KSrSb (F-43m) | DFT (r2SCAN) | conventional cell volume: 514.3 Å³ | number of atoms in the cell: 12
Sc2AsTe (P6_3/mmc) | DFT (r2SCAN) | conventional cell volume (8 atoms): 182.8 Å³ | volume per atom: 22.85 Å³
W2MoSi3Ge3 (C2) | PET-MAD-S 1.6 (machine-learned potential) | conventional cell volume: 253.5 Å³ | number of atoms in the cell: 18
Li2Ge4S9 (Imm2) | r²SCAN+D4 | conventional cell volume: 654.3 Å³ | number of atoms in the cell: 30 | volume per atom: 21.81 Å³
KSrTlCl6 (P312) | DFT-PBEsol | conventional cell volume (Z = 1): 292.5 Å³
MoSe3 (P6_322) | DFT (r2SCAN) | conventional cell volume (8 atoms): 186.8 Å³
Rb4SrCd3F12 (Im-3m) | DFT (r2SCAN) | conventional cell volume: 724.8 Å³ | number of formula units Z: 2 | volume per atom: 18.12 Å³
Lu2PtHgSn2 (R3m) | hybrid DFT (HSE06) | conventional cell volume (hexagonal axes, Z = 3): 440.6 Å³ | volume per atom: 24.48 Å³
K2AuBr2Cl2 (Fmmm) | r²SCAN+rVV10 | conventional cell volume: 850.6 Å³ | number of atoms in the cell: 28
SrH2 (Fm-3m) | PET-OMAD-S (machine-learned potential) | conventional cell volume: 193.6 Å³ | number of atoms in the cell: 12
In2GaAlAs4 (Cm) | DFT-PBE | conventional cell volume: 423.8 Å³ | number of formula units Z: 2
Zn3CdAs4O14 (P1) | MACE-MPA-0 (machine-learned potential) | conventional cell volume: 286.6 Å³ | number of formula units Z: 1 | volume per atom: 13.03 Å³
In2Se3 (Cm) | optB86b-vdW | conventional cell volume (Z = 4): 524.4 Å³ | volume per atom: 26.22 Å³
Ba2PtAu (Fm-3m) | DFT (r2SCAN) | conventional cell volume (16 atoms): 473.6 Å³
InGaAl2N4 (P-42m) | PET-OMat-S+D3(BJ) (machine-learned potential) | conventional cell volume (8 atoms): 95.10 Å³ | volume per atom: 11.89 Å³
VFe4Co (P4/mmm) | DFT (r2SCAN) | conventional cell volume: 71.10 Å³ | number of atoms in the cell: 6 | volume per atom: 11.85 Å³